First-principles data

crystal & symmetry & system & theory & result \\
\hline
rhombohedral CaCu₄P₂ & R3̄m & - & r2SCAN meta-GGA & minimum optical phonon frequency ω_min at the Γ point (imaginary modes negative) 79.09 cm⁻¹ \\
Ta3W2Ru & P4/mmm & - & DFT (PBEsol) & mean atomic volume 16.2 A^3/atom \\
hexagonal BaSr₂Sn₆ & P6/mmm & - & r2SCAN meta-GGA & mean atomic volume 34.1 A^3/atom \\
ZrSe5 & Cmcm & (041) surface, ending in Se over half a plane of Se, Zr, Se, half a plane of Se, Se, Se, 2 Se and Se & r2SCAN+rVV10 & work function 5.14 eV \\